First-principles data

| formula | symmetry | case | theory | remark | result |
|---|---|---|---|---|---|
| orthorhombic Nb$_2$CaO$_4$ | Pbcm, #57 | temp. 600 K | DFT (r2SCAN) | - | lattice thermal conductivity (a) 16 W/(m K); lattice thermal conductivity (b) 5.1 W/(m K); lattice thermal conductivity (c) 15 W/(m K) |
| ZnMnScS4 | Imma | at 600 K | DFT (r2SCAN) | metallic, and in good metals electrons carry most of the heat; the lattice part leaves out scattering by electrons, so may be too high | lattice thermal conductivity 2.7 W/(m K); isotopically pure lattice thermal conductivity 2.7 W/(m K); lattice thermal conductivity in 100 nm grains 1.9 W/(m K); lattice thermal diffusivity 1.3 mm²/s; isochoric heat capacity 2.07 MJ/(m³ K); heat capacity weighted anharmonic linewidth percent of frequency 5.9 |
| tetragonal SnMnGeO$_6$ | P4$_2$nm, #102 | temp. 300 K | r2SCAN+U | - | lattice thermal conductivity (a) 21 W/(m K); lattice thermal conductivity (b) 21 W/(m K); lattice thermal conductivity (c) 26 W/(m K) |
| tetragonal Cr$_4$CoMgO$_8$ | I$\bar{4}$m2, #119 | temp. 300 K | r2SCAN+U | - | lattice thermal conductivity (a) 49 W/(m K); lattice thermal conductivity (b) 49 W/(m K); lattice thermal conductivity (c) 45 W/(m K) |
| K2Pb(OH)6 | R-3 | at 300 K | DFT (r2SCAN) | - | lattice thermal conductivity 2.0 W/(m K); isotopically pure lattice thermal conductivity 2.0 W/(m K); lattice thermal conductivity in 100 nm grains 1.7 W/(m K); lattice thermal diffusivity 0.86 mm²/s; isochoric heat capacity 2.30 MJ/(m³ K) |
| BaIn(BO3)F2 | P63/m | at 300 K | DFT (r2SCAN) | - | lattice thermal conductivity (a) 1.1 W/(m K); lattice thermal conductivity (b) 1.1 W/(m K); lattice thermal conductivity (c) 1.8 W/(m K) |
| rhombohedral Ca$_8$SrAs$_6$ | R$\bar{3}$, #148 | temp. 300 K | r2SCAN+rVV10 | - | lattice thermal conductivity (a) 2.0 W/(m K); lattice thermal conductivity (b) 2.0 W/(m K); lattice thermal conductivity (c) 2.2 W/(m K) |
| orthorhombic FeGd$_3$O$_6$ | Cmc2$_1$, #36 | temp. 300 K | r2SCAN+U | - | lattice thermal conductivity (a) 4.4 W/(m K); lattice thermal conductivity (b) 3.8 W/(m K); lattice thermal conductivity (c) 6.0 W/(m K) |
| trigonal ZnGeTeO$_6$ | P312, #149 | temp. 600 K | DFT (r2SCAN) | - | lattice thermal conductivity 3.7 W/(m K); isotopically pure lattice thermal conductivity 3.7 W/(m K); lattice thermal conductivity in 100 nm grains 3.1 W/(m K); lattice thermal diffusivity 1.1 mm²/s; isochoric heat capacity 3.49 MJ/(m³ K); heat capacity weighted anharmonic linewidth percent of frequency 3.7 |
| rhombohedral TmRbO$_2$ | R$\bar{3}$m, #166 | temp. 600 K | DFT (r2SCAN) | - | lattice thermal conductivity 4.0 W/(m K); isotopically pure lattice thermal conductivity 4.1 W/(m K); lattice thermal conductivity in 100 nm grains 3.4 W/(m K); lattice thermal diffusivity 1.7 mm²/s; isochoric heat capacity 2.44 MJ/(m³ K); heat capacity weighted anharmonic linewidth percent of frequency 4.1 |
| rhombohedral InAsO$_3$ | R3m, #160 | temp. 300 K | DFT (r2SCAN) | - | lattice thermal conductivity (a) 7.2 W/(m K); lattice thermal conductivity (b) 7.2 W/(m K); lattice thermal conductivity (c) 6.3 W/(m K) |
| monoclinic Sc$_5$RbTe$_8$ | C2/m, #12 | temp. 300 K | r2SCAN+rVV10 | - | lattice thermal conductivity 1.0 W/(m K); isotopically pure lattice thermal conductivity 1.1 W/(m K); lattice thermal conductivity in 100 nm grains 0.86 W/(m K); lattice thermal diffusivity 0.82 mm²/s; isochoric heat capacity 1.27 MJ/(m³ K); heat capacity weighted anharmonic linewidth percent of frequency 3.3 |
| trigonal ZnCdSr$_2$O$_2$S$_2$ | P3m1, #156 | temp. 300 K | DFT (r2SCAN) | - | lattice thermal conductivity (a) 4.7 W/(m K); lattice thermal conductivity (b) 4.7 W/(m K); lattice thermal conductivity (c) 3.1 W/(m K) |
| tetragonal Bi$_2$NdO$_4$I | P4/mmm, #123 | temp. 600 K | DFT (r2SCAN) | - | lattice thermal conductivity (a) 3.4 W/(m K); lattice thermal conductivity (b) 3.4 W/(m K); lattice thermal conductivity (c) 0.80 W/(m K) |
| Ba7Cl2F12 | P-6 | at 300 K | DFT (r2SCAN) | - | lattice thermal conductivity (a) 1.0 W/(m K); lattice thermal conductivity (b) 1.0 W/(m K); lattice thermal conductivity (c) 1.2 W/(m K) |
| Bi2CoRuO8 | Cmmm | at 600 K | r2SCAN+U | - | lattice thermal conductivity 5.6 W/(m K); isotopically pure lattice thermal conductivity 5.6 W/(m K); lattice thermal conductivity in 100 nm grains 4.2 W/(m K); lattice thermal diffusivity 1.8 mm²/s; isochoric heat capacity 3.16 MJ/(m³ K); heat capacity weighted anharmonic linewidth percent of frequency 4.1 |
| Lu2WO6 | P2/c | at 600 K | DFT (r2SCAN) | - | lattice thermal conductivity (a) 2.8 W/(m K); lattice thermal conductivity (b) 3.0 W/(m K); lattice thermal conductivity (c) 2.7 W/(m K) |
| tetragonal CuLa$_2$N$_2$F$_2$ | I4/mmm, #139 | temp. 300 K | DFT (r2SCAN) | metallic, and in good metals electrons carry most of the heat; the lattice part leaves out scattering by electrons, so may be too high | lattice thermal conductivity (a) 6.4 W/(m K); lattice thermal conductivity (b) 6.4 W/(m K); lattice thermal conductivity (c) 3.5 W/(m K) |
| rhombohedral AlSiSe | R$\bar{3}$m, #166 | temp. 600 K | r2SCAN+rVV10 | - | lattice thermal conductivity 13 W/(m K); isotopically pure lattice thermal conductivity 13 W/(m K); lattice thermal conductivity in 100 nm grains 7.1 W/(m K); lattice thermal diffusivity 7.4 mm²/s; isochoric heat capacity 1.70 MJ/(m³ K); heat capacity weighted anharmonic linewidth percent of frequency 1.1 |
| monoclinic Ba$_3$P$_{14}$ | P2$_1$/c, #14 | temp. 300 K | DFT (r2SCAN) | - | lattice thermal conductivity (a) 0.85 W/(m K); lattice thermal conductivity (b) 0.60 W/(m K); lattice thermal conductivity (c) 0.70 W/(m K) |
| monoclinic ZrK$_2$F$_6$ | C2/c, #15 | temp. 300 K | DFT (r2SCAN) | - | lattice thermal conductivity (a) 1.4 W/(m K); lattice thermal conductivity (b) 0.92 W/(m K); lattice thermal conductivity (c) 1.5 W/(m K) |
| SrCaCuO3 | C2/m | at 300 K | DFT (r2SCAN) | - | lattice thermal conductivity 6.5 W/(m K); isotopically pure lattice thermal conductivity 6.6 W/(m K); lattice thermal conductivity in 100 nm grains 4.6 W/(m K); lattice thermal diffusivity 2.5 mm²/s; isochoric heat capacity 2.61 MJ/(m³ K); heat capacity weighted anharmonic linewidth percent of frequency 2.2 |
| monoclinic BaGe$_2$F$_6$ | C2/c, #15 | temp. 300 K | DFT (r2SCAN) | - | lattice thermal conductivity (a) 0.75 W/(m K); lattice thermal conductivity (b) 0.66 W/(m K); lattice thermal conductivity (c) 0.72 W/(m K) |
| monoclinic Sn$_2$Zn$_2$SbAs$_3$ | C2, #5 | temp. 300 K | r2SCAN+rVV10 | - | lattice thermal conductivity (a) 13 W/(m K); lattice thermal conductivity (b) 12 W/(m K); lattice thermal conductivity (c) 13 W/(m K) |